Computed values

Calculations on TbCu(SO4)(OH)3 (Pnma) with HSE06 (remark: 4f moments left out) yield a max. abs. magnetic moment per Cu atom (within atomic spheres) of 0.76 Bohr magnetons.
With HSE06, we obtain for NaMnInCl₄ (P2₁/m) a max. abs. magnetic moment per Mn atom (within atomic spheres) of 4.31 Bohr magnetons.
With HSE06, we obtain for CuFe5(PO4)6 (R3) a max. abs. magnetic moment per Fe atom (within atomic spheres) of 4.16 Bohr magnetons and a max. abs. magnetic moment per Cu atom (within atomic spheres) of 1.17 Bohr magnetons.
Calculations on LiAc2PtO6 (P21/c) with HSE06 yield a max. abs. magnetic moment per Pt atom (within atomic spheres) of 0.38 Bohr magnetons and a max. abs. magnetic moment per O atom (within atomic spheres) of 0.10 Bohr magnetons.
With HSE06, we obtain for KCr₃O₈ (C2/m) a max. abs. magnetic moment per Cr atom (within atomic spheres) of 2.36 Bohr magnetons.
With HSE06, we obtain for CsV(C₂O₄)₂·6H₂O (C2/m) a max. abs. magnetic moment per V atom (within atomic spheres) of 1.53 Bohr magnetons.
With HSE06, we obtain for RbNaCuF₆ (Ima2) a max. abs. magnetic moment per Cu atom (within atomic spheres) of 0.93 Bohr magnetons and a max. abs. magnetic moment per F atom (within atomic spheres) of 0.30 Bohr magnetons.
Calculations on argentojarosite (AgFe₃(SO₄)₂(OH)₆) with HSE06 yield a max. abs. magnetic moment per Fe atom (within atomic spheres) of 4.09 Bohr magnetons.